Pt5CuP (space group P4/mmm) (lattice fixed to that of Pt5AgP) was studied in LDA (VWN), where its electronic DOS in a window of about ±0.2 eV centered on the Fermi energy equals 0.824 states/eV per atom.
Within HSE, CaAg2GeSi(100) (space group I4mm) (8.5 Å slab) (remark: doubtful) is found to have an electronic DOS in a window of about ±0.2 eV centered on the Fermi energy of 0.287 states/eV per atom.